{"formula": "Co3Cu8", "sg": "C2/m", "xc": "PBEsol+DMFT", "γ [mJ/(mol K²)]": 95.37}
{"formula": "cubic BaNbO3", "xc": "PBEsol+DMFT", "γ [mJ/(mol K²)]": 4.220}
{"formula": "Ti4CoCu8Al3", "sg": "P4/mmm", "case": "at a pressure of 8 GPa", "xc": "PBEsol+DMFT", "γ [mJ/(mol K²)]": 56.74}
{"formula": "CrIr5", "sg": "Cmmm", "xc": "PBEsol+DMFT", "γ [mJ/(mol K²)]": 20.424}
{"formula": "YV2Al4", "sg": "I4/mmm", "xc": "PBEsol+DMFT", "γ [mJ/(mol K²)]": 12.047}
{"formula": "Ti2TaGe3", "sg": "Pmmm", "xc": "PBEsol+DMFT", "γ [mJ/(mol K²)]": 12.576}
{"formula": "TaV2Ge6", "sg": "C222", "case": "on the lattice of TaNb2Ge6", "xc": "PBEsol+DMFT", "γ [mJ/(mol K²)]": 19.737}
{"formula": "Pd2AuSn4", "sg": "C2/m", "xc": "PBEsol+DMFT", "γ [mJ/(mol K²)]": 5.439}
{"formula": "VSn2S6", "sg": "R-3", "xc": "PBEsol+DMFT", "γ [mJ/(mol K²)]": 14.409}
{"formula": "Cr13Sn3", "sg": "Pm-3m", "xc": "PBEsol+DMFT", "γ [mJ/(mol K²)]": 102.40}
{"formula": "BaRu2Ge2", "sg": "Fddd", "case": "under biaxial strain of -1.5% in the (010) plane", "xc": "PBEsol+DMFT", "γ [mJ/(mol K²)]": 3.910}
{"formula": "LaY2Co4Ga2", "sg": "C2/m", "xc": "PBEsol+DMFT", "γ [mJ/(mol K²)]": 37.251}
{"formula": "RuIrO4", "sg": "Cmmm", "xc": "PBEsol+DMFT", "γ [mJ/(mol K²)]": 11.088}
{"formula": "Hf2Mn3Fe", "sg": "R-3m", "case": "under biaxial strain of +2.25% in the (10-10) plane", "xc": "PBEsol+DMFT", "γ [mJ/(mol K²)]": 52.200}
{"formula": "PdCuPSeS", "sg": "Cmc2_1", "xc": "PBEsol+DMFT", "γ [mJ/(mol K²)]": 2.980}
{"formula": "Hf4TiN5(110) slab", "sg": "I4/m", "case": "5.0 Å thin film", "xc": "PBEsol+DMFT", "γ [mJ/(mol K²)]": 12.94}
{"formula": "TiMnPtIn", "sg": "F-43m", "case": "cell parameters taken from TiMnPtAl", "xc": "PBEsol+DMFT", "γ [mJ/(mol K²)]": 1.996}
{"formula": "CrCo7", "sg": "P4/mmm", "case": "under biaxial strain of -1.5% in the (001) plane", "xc": "PBEsol+DMFT", "γ [mJ/(mol K²)]": 71.152}
{"formula": "La4PdPt3Si4", "sg": "P1", "case": "Cm order", "xc": "PBEsol+DMFT", "γ [mJ/(mol K²)]": 20.21}
{"formula": "PrMnSi", "sg": "P4/nmm", "xc": "PBEsol+DMFT", "γ [mJ/(mol K²)]": 27.438}
{"formula": "HfCoGa2", "sg": "Cmcm", "xc": "PBEsol+DMFT", "γ [mJ/(mol K²)]": 4.588}
{"formula": "CoNi3Se4", "sg": "P-43m", "case": "biaxially strained by -1.5% in the (110) plane, cell otherwise fixed", "xc": "PBEsol+DMFT", "γ [mJ/(mol K²)]": 33.752}
{"formula": "TiAgIn(100) slab", "sg": "C2/m", "case": "14.3 Å thin film", "xc": "PBEsol+DMFT", "γ [mJ/(mol K²)]": 14.358}
{"formula": "La3NbSb5", "sg": "P6_3/mcm", "xc": "PBEsol+DMFT", "γ [mJ/(mol K²)]": 12.087}
{"formula": "VSnS4", "sg": "C2/m", "xc": "PBEsol+DMFT", "γ [mJ/(mol K²)]": 17.484}
{"formula": "ZrTaCo", "sg": "Fmmm", "xc": "PBEsol+DMFT", "γ [mJ/(mol K²)]": 7.671}
{"formula": "Hf3Zr3FeSe2", "sg": "P31m", "case": "2/2 superlattice", "xc": "PBEsol+DMFT", "γ [mJ/(mol K²)]": 15.525}
{"formula": "Ti3Sn", "sg": "Pm-3m", "xc": "PBEsol+DMFT", "γ [mJ/(mol K²)]": 18.356}
{"formula": "TiAgAl2", "sg": "I-4m2", "xc": "PBEsol+DMFT", "γ [mJ/(mol K²)]": 8.372}
{"formula": "Ti2Co3Ir3", "sg": "R-3m", "xc": "PBEsol+DMFT", "γ [mJ/(mol K²)]": 25.424}
{"formula": "Y2Co2Ga(100) slab", "sg": "Cmmm", "case": "3.7 Å thin film", "xc": "PBEsol+DMFT", "γ [mJ/(mol K²)]": 20.355}
{"formula": "Mo2CrTiN4", "sg": "P-3m1", "xc": "PBEsol+DMFT", "γ [mJ/(mol K²)]": 17.848}